DFT results

* InSb3S6 (Cmc21), sheet, 1 layer: r2SCAN meta-GGA surface electron affinity χ 4.3 eV
* Ca4ScZn5(100) surface (P4/mmm, #123), terminated by 2 Zn (out of 5 Zn), with Ca4Sc beneath: r2SCAN meta-GGA E_vac − EF 3.7 eV